Computed values

Q: What does r2SCAN with HSE06 band edges give for a scandium-on-yttrium antisite in monoclinic Sc3YSe6 (P21/m) (in the growth that favours it most)?
A: The formation energy with the Fermi level at midgap is 0.56 eV.

Task: estimate the BEEF-vdW result for substitutional antimony on the magnesium site in double perovskite MoMgBa2O6 (1 in 4).
Answer: substitutional energy 6.1 eV

Task: estimate the r2SCAN+rVV10 result for orthorhombic MnMgBaTe3 (Cmcm) (at 300 K).
Answer: cutoff frequency for 50% of the phonon heat transport in 100 nm grains 46 1/cm and cutoff frequency for 90% of the phonon heat transport in 100 nm grains 90 1/cm

Q: What does r2SCAN meta-GGA give for tetragonal YScAs2O8 (I-4m2) (at 300 K)?
A: The κ_L is 7.1 W/(m K), the lattice thermal conductivity κ_pure of isotopically pure material is 7.1 W/(m K), the lattice thermal conductivity κ_L for 100 nm grains is 5.1 W/(m K), the phonon thermal diffusivity D_ph is 2.9 mm²/s, the constant-volume volumetric heat capacity ρc_v is 2.45 MJ/(m³ K) and the heat-capacity-weighted mean anharmonic linewidth relative to frequency (%) is 2.0.

Q: What does r2SCAN meta-GGA give for Ca2ScAu2 (P4/mbm)?
A: The average QTAIM charge of Ca is 1.36 e, the average QTAIM charge of Sc is 0.93 e and the average QTAIM charge of Au is -1.82 e.

Task: estimate the r2SCAN meta-GGA result for the (100) surface of Ni3GeS4 (C2) (ending in NiGe over S, from the bulk band edges).
Answer: E_vac − E_VBM 4.6 eV

Q: What does r2SCAN meta-GGA give for NaInGe2O6 (C2/c)?
A: The average self-force constant of Na is 43 N/m, the average self-force constant of In is 285 N/m, the average self-force constant of Ge is 583 N/m and the average self-force constant of O is 263 N/m.

Task: estimate the r2SCAN meta-GGA result for rhombohedral Sc4Ag3NaS8 (R-3m).
Answer: shear modulus μ 30 GPa and Young modulus 81 GPa

Q: What does HSE06 + spin-orbit coupling give for hole carriers in tetragonal Ga2AuCuS4 (I-4)?
A: The Seebeck coefficient S at T = 300 K and doping concentration 1e+18 cm⁻³ is 546 uV/K, the Seebeck coefficient S at T = 300 K and doping concentration 1e+19 cm⁻³ is 354 uV/K, the Seebeck coefficient S at T = 300 K and doping concentration 1e+20 cm⁻³ is 189 uV/K and the Seebeck coefficient S at T = 300 K and doping concentration 1e+21 cm⁻³ is 80 uV/K.

Task: estimate the LAK result for tetragonal Al2NbCu (P4/mmm).
Answer: V/N 15 Å^3/atom

Task: estimate the r2SCAN+rVV10 with HSE06 band edges result for Pa-3 PdSb2(100) on F-43m BP(100) (remark: this method failed a lab check: a barrier's change between two metals on one substrate).
Answer: Φ_Bn 1.32 eV and Φ_Bp 0.63 eV

Task: estimate the r2SCAN + spin-orbit coupling result for electrons in Sn(SCN)F (Pnma).
Answer: Seebeck coefficient S at T = 300 K and doping concentration 1e+18 cm⁻³ -638 uV/K, Seebeck coefficient S at T = 300 K and doping concentration 1e+19 cm⁻³ -440 uV/K, Seebeck coefficient S at T = 300 K and doping concentration 1e+20 cm⁻³ -242 uV/K and Seebeck coefficient S at T = 300 K and doping concentration 1e+21 cm⁻³ -57 uV/K

Task: estimate the r2SCAN+rVV10 result for C10H6N2S3 (P21).
Answer: effective mass of electrons 4.90 m0

Task: estimate the r2SCAN+rVV10 result for tetragonal Tl8Ba (I4/mmm).
Answer: shear modulus μ 11 GPa and Young modulus 29 GPa

Task: estimate the r2SCAN meta-GGA result for Si0.74Mg0.26O1.74 glass (remark: a learned potential made the glass).
Answer: DC dielectric constant 5.293

Q: What does HSE06 + spin-orbit coupling give for negative charge carriers (e⁻) in triclinic GaBa2HP4O14 (P-1)?
A: The peak thermoelectric power factor per relaxation time at 300 K is 2.9 ×10¹⁰ W/(m K² s), the peak thermoelectric power factor per relaxation time at 600 K is 7.8 ×10¹⁰ W/(m K² s) and the peak thermoelectric power factor per relaxation time at 900 K is 13 ×10¹⁰ W/(m K² s).